Simulation summary

## In$_{2}$AuBa$_{2}$ (No. 12)
r²SCAN results
average Bader volume of Ba: 31.6 Å³
average Bader volume of Au: 33.0 Å³
average Bader volume of In: 37.5 Å³